DFT results

Compound	Space group	Case	Theory	Result
CaZn2MnF8	I-4	-	r2SCAN+U and HSE06	strongest infrared line 411 cm-1; strongest infrared line's intensity 844 km/mol; total infrared intensity 2863 km/mol; highest polar longitudinal frequency 523 cm-1
monoclinic MoBi₂S	C2/m	-	r2SCAN+rVV10	absorption of a small sphere in water (400 to 700 nm) 13 μm²/μm³; absorption of a small sphere in water (700 to 1350 nm) 3.2 μm²/μm³
orthorhombic TaNb₂W₂Mo	Cmmm	-	MACE-MPA-0 (machine-learned potential)	lowest optical phonon at the zone centre (negative if imaginary) 57.74 cm⁻¹
D022 TaPd₃	I4/mmm	-	DFT-r2SCAN	absorption of a small sphere in water (400 to 700 nm) 6.4 μm²/μm³; absorption of a small sphere in water (700 to 1350 nm) 3.1 μm²/μm³
In2SnMoO8	Cmmm	-	DFT-r2SCAN	hole mass (along a) 1.7 m_e; hole mass (along c) 2.2 m_e; hole mass (along b) 2.2 m_e
orthorhombic ordered Ga₀.₇₅Al₀.₂₅	Imm2	-	DFT-r2SCAN	plasma frequency 11.97 eV; rms Fermi velocity 15.8 ×10⁵ m/s; resistivity times mean free path 5.63 ×10⁻¹⁶ Ω m²; lowest plasma frequency 11.45 eV; highest plasma frequency 12.71 eV; resistivity times mean free path along best axis 5.09 ×10⁻¹⁶ Ω m²
cubic MnFe₇	Im-3m	-	DFT-PBEsol	current weighted mean free path at 300 K 6.8 nm; currents spin polarisation towards the majority -41 %
omega-phase zirconium	-	(0001) surface plane, top layer half a plane of Zr, then 2 Zr	DFT-r2SCAN	outer atoms move out from slab middle (Zr) -0.30 Å